Calculated properties

At the PBE0 level, the oxygen self-interstitial in A-La2O3 shows a metastable (+1/0) thermodynamic transition level above the valence band edge of 0.91 eV.
At the DFT (PBEsol) level, the (110) surface of Pr2PdGa7 (P-4m2) shows an E_vac − E_F of 3.84 eV.
According to DFT (r2SCAN), the SrPd3O4 (110) surface (Pm-3n) (terminated by SrO2 over Pd) has an E_vac − E_F of 3.56 eV.
According to DFT (r2SCAN), CaYAgGe (F-43m) has a n(Y 4d) per atom summed over filled states of 2.2, an occupied Y 4d band center relative to the Fermi level of -2.55 eV, a n(Ag 4d) per atom summed over filled states of 9.8, an occupied Ag 4d band center relative to the Fermi level of -5.55 eV, a n(Ge 4s) per atom summed over filled states of 1.6 and an occupied Ge 4s band center relative to the Fermi level of -8.70 eV.
At the DFT (r2SCAN) level, C-doped HfSi2(010)/Si(001) interface (C on Si site) (0.42×10¹⁴ per cm²) (remark: another sort of site lies lower; the contact is strongly strained; an idealized interface; this method failed its lab check) shows a segregation energy from bulk Si of -0.31 eV and a ΔE_seg (HfSi2 bulk → interface) of -0.99 eV.
At the rMS-RPBEl level, Ni2Si3 (P63/mmc) shows an average DOS within approximately ±0.2 eV of the Fermi level of 0.272 states/eV per atom.
According to DFT (r2SCAN), Ba2Mg4Zn3In (P-4m2) has a shortest Mg–Zn bond length of 2.75 Å, a shortest Mg–In bond length of 2.90 Å and a shortest Ba–Zn bond length of 3.67 Å.
According to hybrid DFT (HSE06), LiAgV2O4F4 (P2/c) has a high-frequency relative permittivity of 3.90, a refractive index (RI) of 1.97, a birefringence Δn of 0.331, a below-gap reflectance of 0.107 and an α_e of 16.1 Å³ per formula unit.
According to r2SCAN+rVV10, HoTl (100) deposited on Sr3SiO5 (101) (remark: this method failed a lab check: work of separation) has a separation work of 1.86 J/m2.
According to LAK, Sn3O4 (P2_1/c) (-1.5% uniaxial strain along [001]) has a hole effective mass m_h* harmonically averaged over directions of 2.445 mₑ.
At the r2SCAN+rVV10 level, La2Bi7O14 (P1) shows an energy above hull (E_hull) of 69 meV atom⁻¹, an atomisation energy per atom of 4.68 eV per atom, a crystal density of 8.23 g/cc and a spin-orbit-corrected formation energy per atom of -1.685 eV per atom.
According to r2SCAN+rVV10, AuBi (P6_3/mmc) has a lightness (L*) of 79, a redness (a*) of 8, a b* of 2 and a colour coordinate C* (CIELAB) of 8.
According to DFT (r2SCAN), Sr3Pd20Si6 (Fm-3m) has a real dielectric function ε_1(633 nm) of -6.3 and an ε_2 at 633 nm of 16.
At the DFT (r2SCAN) level, CdCr2Te4 (Fd-3m) shows an average DOS within approximately ±0.4 eV of the Fermi level of 0.112 states/eV per atom, a spin polarisation in the vicinity of the Fermi level of 72.25 % and a maximum spin magnetic moment on a single atom of 3.249 μ_B.
At the SevenNet-0 (machine-learned potential) level, BeGa2SiN4 (I-42m) shows a lowest ω_opt(Γ) (< 0 if imaginary) of 201.0 1/cm.
At the DFT (r2SCAN) level, CaRu4Sn6 (I-42m) shows an Im ε_inter at ħω = 0.5 eV of 45, an Im ε_inter at ħω = 0.75 eV of 15, an Im ε_inter at ħω = 1 eV of 11, an Im ε_inter at ħω = 1.25 eV of 15, an Im ε_inter at ħω = 1.5 eV of 20 and an Im ε_inter at ħω = 2 eV of 13.
According to PET-OMat-S (machine-learned potential), CaZnSSe (Pmm2) has a G_H of 7.15 GPa, a Young's modulus (Voigt–Reuss–Hill average) of 20.38 GPa, a ν (Hill average) of 0.425, a v_L (polycrystal) of 4.081 km/s, an isotropic aggregate V_S of 1.473 km/s and a θ_D^el of 165.5 K.
According to DFT (PBEsol), Cs3La3TeS5 (Cm) has a largest normal-mode wavenumber at the simulation cell's Brillouin-zone center of 233.7 1/cm and an excess enthalpy over a mechanical mixture of R3m CsLaTe2 and R3m CsLaS2 of 14.67 meV atom⁻¹.
At the r2SCAN with HSE06 band edges level, carbon at an interstitial site in cubic Sc2O3 (Ia-3) (in the growth that favours it most) (remark: further charges may be stable) shows a defect formation energy at the valence band maximum (q = +4) of -5.53 eV, a defect formation energy at the valence band maximum (q = +3) of -2.76 eV, a defect formation energy at the valence band maximum (q = +1) of 2.41 eV and a defect formation energy at the valence band maximum (q = 0) of 6.06 eV.
At the PBEsol+DMFT level, Pt3Ni2In (P4/mmm) shows a largest lasting magnetic moment of any d shell in the paramagnetic regime of 0.458 μ_B, a largest instantaneous d-electron local moment of 1.067 μ_B and a quasiparticle mass enhancement factor m*/m_b of 1.949.
At the r2SCAN with HSE06 band edges level, aluminum substituting for magnesium in Cu2MgSiSe2S2 (Fmm2) (remark: further charges may be stable) shows a number of unpaired electrons in the +1 charge state of 0.00 and a number of unpaired electrons in the 0 charge state of 1.
At the DFT (r2SCAN) level, Sr2Ag3Sn (Cm) shows a stiffness coefficient c11 of 64.1 GPa, a stiffness coefficient c12 of 28.3 GPa, a stiffness coefficient c13 of 31.0 GPa, a stiffness coefficient c22 of 98.0 GPa, a stiffness coefficient c23 of 30.5 GPa and a stiffness coefficient c33 of 72.3 GPa.
According to r2SCAN+U, Li3MnSbO6 (C2) has a Mn-site V_zz of -2.02 ×10²¹ V/m², a η_Q(Mn) of 0.65, an absolute value of eQV_zz/h at the manganese nucleus of 16.1 MHz, a position of the highest-frequency peak in the manganese NQR spectrum of 4.52 MHz, a Sb-site V_zz of 5.27 ×10²¹ V/m² and a η_Q(Sb) of 0.03.
At the DFT (PBEsol) level, the SrAu2SnS4 (100) surface (I222) (9.7 Å film) shows a surface EA of 4.20 eV.
At the DFT (r2SCAN) level, Pb3SeOI2 (Cm) (remark: doubtful) shows a hole effective mass m_h* harmonically averaged over directions of 1.086 mₑ.
According to DFT (r2SCAN), PbAm2O2 (I4/mmm) has an Im ε_inter at ħω = 0.5 eV of 34, an Im ε_inter at ħω = 0.75 eV of 32, an Im ε_inter at ħω = 1 eV of 26, an Im ε_inter at ħω = 1.25 eV of 17, an Im ε_inter at ħω = 1.5 eV of 9.9 and an Im ε_inter at ħω = 2 eV of 3.2.
At the DFT (r2SCAN) level, CaEuPd4Tl2 (P-6m2) shows a volume-specific absorption cross-section σ_abs/V of a small sphere in H₂O (400–700 nm) of 28 μm²/μm³ and a volume-specific absorption cross-section σ_abs/V of a small sphere in H₂O (700–1350 nm) of 5.4 μm²/μm³.
According to r2SCAN with HSE06 band edges, the hydrogen self-interstitial in RbOH·H2O (Cmc2_1) (in the growth that favours it most) has a midgap formation energy of 0.48 eV.
According to r2SCAN with HSE06 band edges, nitrogen substituting for sulfur in ordered BeSe0.5S0.5 (I-42d) (remark: further charges may be stable) has a number of unpaired electrons in the 0 charge state of 1 and a number of unpaired electrons in the -1 charge state of 0.00.
At the DFT (r2SCAN) level, Sc2Mg3Ga3 (Pm) shows an Im ε_inter at ħω = 3 eV of 16 and an Im ε_inter at ħω = 5 eV of 7.2.
At the r2SCAN+rVV10 level, MoTe2 (P-6m2) (at 300 K) shows a median mean free path of heat-carrying phonons of 89 nm, a thermal-conductivity-weighted median phonon group velocity of 2.2 km/s and a τ_median of heat-conducting phonons of 36 ps.
At the DFT (r2SCAN) level, Rb2Se3O7 (P-1) shows an electron effective mass at 15° from the normal to the ac plane of 7.4 mₑ, an effective mass m_n* for electrons 14° away from [111] of 9.5 mₑ and an effective mass m_n* for electrons 13° away from [10−1] of 23 mₑ.